DFT results

According to r2SCAN+D3(BJ), ordered Ti0.5Zr0.5SSe (C2/m, #12) has a calculated density of 4.426 g cm⁻³, a mean nearest-neighbor separation of 2.510 Å, a lattice parameter a of 13.39 Å, a unit-cell edge length b of 3.596 Å, a c-axis lattice parameter of 6.244 Å and a β angle of the conventional unit cell of 115.7 °.

According to WC, WCr4Mo2 (R-3m, #166) has a density of states N(E) averaged over approximately E_F ± 0.2 eV of 0.688 states/eV per atom.

According to r2SCAN+rVV10, the Ni(111)–olivine-structured BeAl2O4(101) interface has an interface distance d_int of 1.44 Å.

At the r2SCAN+U level, CaCoP4O12 (C2/c) shows a mean onsite force constant of the calcium atoms of 150 N/m, a mean onsite force constant of the cobalt atoms of 167 N/m, a mean onsite force constant of the phosphorus atoms of 1036 N/m and a mean onsite force constant of the oxygen atoms of 391 N/m.

According to DFT-HSE06, Na2LiGaI4 (P2/m) has a calculated smallest direct gap of 3.56 eV, a bandgap calculated with spin–orbit coupling (SOC) of 3.43 eV and a calculated min. direct gap (incl. SOC) of 3.48 eV.

At the PET-OMAD-S (machine-learned potential) level, the (0001) Pt7Au2 surface (P-31m, #162) (d_slab = 13.7 Å) shows a specific surface energy of 1.53 J/m².

According to DFT-r2SCAN, cooperite (platinum(II) sulfide) has a fixed-lattice dE_CBM/dT at 300 K of -0.16 meV/K, a fixed-lattice zero-point renormalisation of the conduction band edge of -22 meV and a phonon-induced CBM shift at T = 300 K in a fixed cell of -58 meV.

At the PET-MAD-S 1.6+D3(BJ) (machine-learned potential) level, BeMg3S2Se2 (R3m) shows an enthalpy of formation of -1.42 eV per atom.

According to r2SCAN+rVV10+SOC, NbF4 (I4/mmm) has a calculated energy gap of 0.00 eV.

According to DFT-r2SCAN, NiIr2Sn4 (R-3m, #166) has a g(E_F) of 0.41 per eV per atom.

At the HSE06+D3 level, a sheet of ScInS3 (Cmc2_1, #36) (2 ML) shows an energy of cleavage of 0.24 J/m².

According to r2SCAN+U, Ac2FePuO8 (P-1, #2) has an on-site magnetic moment m_Fe of 2.57 μB and an on-site magnetic moment m_Pu of 1.03 μB.

According to DFT-r2SCAN, the (001) Li2BaSi surface (Pmmn, #59) (outermost layer Ba, subsurface Si) has a scalar surface stress ½ Tr f (positive if tensile) of -0.1 N/m.

At the r2SCAN+rVV10 level, Si-Al-O glass (cation ratio Si:Al = 52:48) (remark: a learned potential made the glass; this method failed its lab check; its conductivities tend to be low) shows a diffuson thermal conductivity (Allen-Feldman) at 300 K of 0.997 W m⁻¹ K⁻¹ and a thermal diffusivity D at T = 300 K of 0.507 mm²/s.

According to r2SCAN + SOC, ScHf2Fe (Cmcm, #63) has an orbital magnetic moment of hafnium with spins along the a axis of -0.010 μB and an orbital magnetic moment of iron with spins along the a axis of 0.035 μB.

According to PBEsol+DMFT, PdS2Cl6 (P-1, #2) (external pressure of 4 GPa) has a largest screened d-shell local moment in the paramagnetic phase of 0.021 μB and a maximum short-time (τ = 0) d-shell moment of 0.816 μB.

According to DFT-r2SCAN, Li2SnF6 (P42/mnm) has a ratio of bulk to shear moduli (K/G) of 1.78, a speed of longitudinal sound waves of 4.86 km/s, a transverse elastic wave velocity v_t of 2.76 km/s, a mean acoustic wave velocity of 3.07 km/s, a Debye temperature (Θ_D) of 408 K and a minimum lattice thermal conductivity of 1.2 W m⁻¹ K⁻¹.

At the DFT-r2SCAN level, Ga2AlBAs4 (Cm) shows a lattice parameter a of 12.76 Å, a unit-cell edge length b of 3.842 Å and a c-axis lattice parameter of 6.731 Å.

According to r2SCAN+rVV10, ordered TlTe0.5S1.5 (Pnma, #62) has a per-atom electron population of the occupied Tl(6s) states of 1.9, an occupied Tl 6s band centre relative to the VBM of -4.32 eV, a per-atom electron population of the occupied Tl(6p) states of 1.0, a per-atom electron population of the occupied Te(5s) states of 1.8, an occupied Te 5s band centre relative to the VBM of -12.02 eV and a per-atom electron population of the occupied Te(5p) states of 3.2.

At the rVV10 level, MgO4 (P2/m, #10) shows a cell volume per atom of 12.1 Å³/atom.

At the DFT-r2SCAN level, CsNaC2 (Pbcm) shows a magnitude of the Na quadrupole coupling constant of 2.11 MHz and a Na NQR frequency ν_NQR (highest line) of 1.10 MHz.

According to r2SCAN+rVV10, C8H7N3 (P2_1/c, #14) has an enthalpy of formation of 0.03 eV per atom.

According to DFT-r2SCAN, HfTa2Fe3 (P4/mmm, #123) (constrained to the NbTa2Fe3 lattice) has an elastic stiffness c13 of 133.7 GPa, an elastic stiffness c33 of 344.7 GPa, an elastic stiffness c44 of 80.11 GPa, a highest spin magnetic moment among all atomic sites of 1.451 μB, a Poisson's ratio (Voigt–Reuss–Hill average) of 0.309 and a longitudinal wave velocity of the polycrystalline aggregate of 4.909 km/s.

According to DFT-r2SCAN, ScCu2Zn (P6_3/mmc, #194) has an elastic stiffness constant C11 of 177 GPa, an elastic stiffness constant C12 of 95.7 GPa, an elastic stiffness constant C13 of 67.9 GPa, an elastic stiffness constant C33 of 174 GPa and an elastic stiffness constant C44 of 34.5 GPa.